First-principles data

Re$_2$P(101) in Pnma; RPBE; adsorption energy of intact N$_2$ (RPBE) -0.48 eV
ZnSiO$_3$ in P2$_1$; r2SCAN meta-GGA; ρ 3.59 g/cm^3; decomposition energy (negative if stable) 32 meV/atom; E$_{coh}$ per atom 5.36 eV atom⁻¹ [experiment: ZnSiO3 (ilmenite, R-3): density 5.253 g/cm³ (X-ray density, powder X-ray diffraction)]
ordered In$_{0.5}$Al$_{0.5}$P$_{0.75}$As$_{0.25}$ in Amm2, constrained to the In$_2$Al$_2$P$_3$Sb lattice; r2SCAN meta-GGA; average nearest-neighbor distance 2.490 Å; average nearest-neighbor distance at the 4-coordinate As site 2.572 Å
glassy Zr$_{20.2}$La$_{17.2}$O$_{55.8}$N$_{6.9}$; r2SCAN+rVV10 (remark: a learned potential made the glass); constant-volume specific heat (harmonic approximation, 500 K) 0.438 J g⁻¹ K⁻¹; constant-volume specific heat (harmonic approximation, 600 K) 0.449 J g⁻¹ K⁻¹
K$_2$Ag$_4$S$_3$ in C2/m, holes in the valence band; HSE06+SOC; Seebeck coefficient at 900 K and a carrier concentration of 1e+18 cm⁻³ 528 uV/K; Seebeck coefficient at 900 K and a carrier concentration of 1e+19 cm⁻³ 415 uV/K; Seebeck coefficient at 900 K and a carrier concentration of 1e+20 cm⁻³ 221 uV/K; Seebeck coefficient at 900 K and a carrier concentration of 1e+21 cm⁻³ 66 uV/K
Nb$_2$PdTe$_6$ in C2/m; r2SCAN+rVV10; modulus of the niobium nuclear quadrupole coupling e²Qq/h 28.9 MHz; maximum niobium nuclear quadrupole resonance (NQR) frequency 4.79 MHz
RuAuF$_6$ in R$\bar{3}$; DFT-LDA; total magnetic moment per atom 0.36 μB/atom
K2NaPuBr6 in No. 14; r2SCAN+rVV10; nearest-neighbour Pu–Br distance 2.85 Å; nearest-neighbour Na–Br distance 2.90 Å; nearest-neighbour K–Br distance 3.26 Å
AgAl5Te8 in P-42m; r2SCAN+rVV10; EFG V$_{zz}$ (Ag) -2.40 ×10²¹ V/m²; (V$_{xx}$ − V$_{yy}$)/V$_{zz}$ at the Ag site 0.00
In4Sn3O12 in P1, interstitial O; r2SCAN with HSE06 band edges; transition level (0/2−) above E$_v$ 2.16 eV; transition level (0/2−) below E$_c$ 0.58 eV
La$_2$Ru$_5$Si$_4$ in Fmmm; r2SCAN meta-GGA; density of states at the Fermi level 0.18 per eV per atom
TlMoBr5 in P-1; HSE06 hybrid DFT; theoretical minimum vertical gap between the valence and conduction bands 1.06 eV
BeZnGe$_2$As$_4$ in I$\bar{4}$2m, at a temperature of 300 K; r2SCAN meta-GGA; median mean free path of heat carriers 250 nm; median phonon group velocity (heat-carrying modes) 2.6 km s⁻¹; median lifetime of heat-carrying phonons 75 ps
Tl2ZrI4Cl2 in C2/m; r2SCAN+rVV10; E$_{form}$ -1.23 eV atom⁻¹
Y$_2$Ni$_2$Ga in Cmmm; r2SCAN meta-GGA; reflectance at 450 nm 51 %; reflectance at 550 nm 54 %; reflectance at 633 nm 58 %; reflectance at 650 nm 58 %
V$_2$CrGaO$_6$ in R3, Mn substitutional on vanadium (site 1 of 2), 1 out of 8; r2SCAN+rVV10; theoretical maximum bandgap in the neighbourhood of the Fermi energy 0.707 eV; theoretical electronic gap between occupied and empty levels 0.000 eV
Pt$_3$In$_7$ in Im$\bar{3}$m, conduction electrons; r2SCAN+SOC (remark: The undoped crystal's own electrons and holes change the coefficient by 10 μV/K or more up to 10²¹ per cm³ at 300 K, up to 10²¹ at 600 K and up to 10²¹ at 900 K, and the second set's often at heavier doping and lower temperature too. Those values, of which some even have their sign reversed, hang on the overlap, and on giving electrons and holes the same relaxation time. HSE06 gives these bands no gap); Seebeck coefficient at 600 K and a carrier concentration of 1e+18 cm⁻³ -2 uV/K; Seebeck coefficient at 600 K and a carrier concentration of 1e+19 cm⁻³ -2 uV/K; Seebeck coefficient at 600 K and a carrier concentration of 1e+20 cm⁻³ -1 uV/K; Seebeck coefficient at 600 K and a carrier concentration of 1e+21 cm⁻³ 2 uV/K
Sr$_2$CoInO$_5$ in Cmc2$_1$, at a temperature of 300 K; r2SCAN+U; a-axis κ$_{ph}$ within one 100 nm crystallite 3.8 W m-1 K-1; κ$_L$ along b in a single 100 nm grain 1.7 W m-1 K-1; intragrain lattice thermal conductivity along c for a grain size of 100 nm 1.7 W m-1 K-1
Sc4ZrIr5 in P4/mmm; r2SCAN meta-GGA; N(E$_F$) with SOC 0.34 per eV per atom; cohesion energy calculated with SO coupling 6.41 eV atom⁻¹
ZnRhCo2C in No. 123; rSCAN; total magnetic moment per atom 0.39 μB/atom
Al$_{11}$O$_{15}$N in P1, Al on the N site; HSE06 hybrid DFT; transition level (4+/3+) above E$_v$ 4.19 eV; transition level (4+/3+) below E$_c$ 1.76 eV; triple donor level (3+/2+) above E$_v$ 4.77 eV; triple donor level (3+/2+) below E$_c$ 1.18 eV; double donor level (2+/+) above E$_v$ 4.88 eV; double donor level (2+/+) below E$_c$ 1.08 eV
AgCNS in R3m, +1.5% [1$\bar{1}$00] uniaxial strain, lateral dimensions fixed; DFT (PBEsol); lowest zone-center optical phonon frequency (negative if imaginary) 67.39 cm⁻¹; average ε$_∞$ 3.758; orientationally averaged refractive index in the long-wavelength limit 1.938
Heusler YPd$_2$Sn; r2SCAN meta-GGA; median phonon energy weighted by contribution to the resistivity at 77 K 3.1 meV
BiSbTe$_3$(001) in P2/m, terminated by 2 Te over BiSb; r2SCAN+rVV10; outward relaxation of surface Te atoms relative to the slab center -0.01 Å